Simulation summary

When NdH₂Br [R-3m, rhombohedral] is calculated with r²SCAN+rVV10 shifted to the HSE06 gap, the refractive index in the long-wavelength limit is 2.25, the optical dielectric constant is 5.05, the index of refraction n for 589 nm light is 2.41, the long-wavelength Δn is 0.162, the refractive-index anisotropy at 589 nm is 0.267 and the direct optical absorption onset E_onset at 1 μm⁻¹ is 2.71 eV.
When the Co-Sn compound CoSn₂ [I4/mcm, tetragonal] ([100] axis strained uniaxially by +1%) is calculated with SevenNet-0 (machine-learned potential), the strain energy is 0.330 meV/atom and the uniaxial stress (tension positive) is 0.549 GPa.